Simulation summary

| formula | symmetry | system | functional | remark | result | experimental value |
|---|---|---|---|---|---|---|
| RbSrCl3 | Pnma | holes | HSE06 + spin-orbit coupling | The holes are so heavy that they may hop rather than move in bands, which the calculation assumes | maximum PF/τ at 900 K 7.2 ×10¹⁰ W/(m K² s) | - |
| SrPdSn3 | I4mm | (001) surface plane, top layer Sr, then Sn | DFT (r2SCAN) | - | work function Φ 2.49 eV | - |
| C7H10O5 | P21 | - | r2SCAN+rVV10 | - | heat of formation -0.50 eV atom⁻¹ | - |
| Rb2In2(Te4O10)(TeO3)2 | P-1 | Sn on In's site, site 1a at 0 0 0, in the growth that favours it most | r2SCAN with HSE06 band edges | - | E_f(q = +1, EF = E_VBM) -2.27 eV; E_f(q = -1, EF = E_VBM) 5.07 eV | - |
| Ba2HfS2Te2 | I4/mmm | - | DFT (PBEsol) | - | heat of formation -1.77 eV atom⁻¹ | - |
| CsV2O5 | P21/c | - | r2SCAN+U | - | density ρ 3.79 g/cm³; energy above the convex hull of competing phases -4 meV per atom | density 3.87 g/cm³ (monoclinic) |
| Cu2MgMnS4 | I-42m | - | r2SCAN + spin-orbit coupling | - | Cu orbital moment for magnetization along the c axis 0.030 μB; orbital magnetic moment of copper with spins along the a axis 0.029 μB | - |
| Sc4SnCSb | Cmcm | - | DFT (r2SCAN) | - | ρ × λ (worst axis) 27.0 ×10⁻¹⁶ Ω m² | - |
| MgLaPtAu | R3m | - | PET-MAD-S 1.6 (machine-learned potential) | - | bulk modulus K 75 GPa | - |
| NaTl2MnCl6 | I4/m | Sr substituting for Na, 1 in 5 | hybrid DFT (HSE06) | - | calculated widest band gap in the vicinity of the Fermi level 2.170 eV; calculated energy gap between occupied and unoccupied states 0.000 eV; cell spin magnetic moment 21 μB; highest spin moment of any atom 4.072 μB | - |
| In2Ga2As3Sb | P3m1 | -0.8% uniaxial strain along [1-100] | DFT (PBEsol) | - | lowest zone-center optical phonon frequency (negative if imaginary) 27.19 cm-1 | - |
| SrCaPd2Ga4 | Amm2 | - | DFT (r2SCAN) | - | 11 component of the elastic stiffness tensor in Voigt notation 82.9 GPa; 12 component of the elastic stiffness tensor in Voigt notation 70.9 GPa; 13 component of the elastic stiffness tensor in Voigt notation 26.7 GPa; 22 component of the elastic stiffness tensor in Voigt notation 127 GPa; 23 component of the elastic stiffness tensor in Voigt notation 43.5 GPa; 33 component of the elastic stiffness tensor in Voigt notation 61.8 GPa | - |
| CdHg4STe4 | Imm2 | - | DFT (PBEsol) | - | lowest zone-center optical phonon frequency (negative if imaginary) 14.25 cm-1 | - |
| V2NbGe2 | P4/mbm | - | MACE-MPA-0 (machine-learned potential) | without LO-TO splitting | ω_max(Γ) 293 cm-1 | - |
| Cd2P6O17 | P21/c | interstitial Cd | r2SCAN with HSE06 band edges | further charges may be stable; By its imaginary polar vibration the perfect crystal would distort at 0 K, and these numbers are for the undistorted form | charge-state transition level (2+/0) referenced to the VBM 4.04 eV; charge-state transition level (2+/0) under the CBM 2.40 eV | - |
| Cd2SnGeN4 | I-4 | on the lattice of Zn2SnGeN4 | hybrid DFT (HSE06) | - | lowest zone-center optical phonon frequency (negative if imaginary) 94.80 cm-1 | - |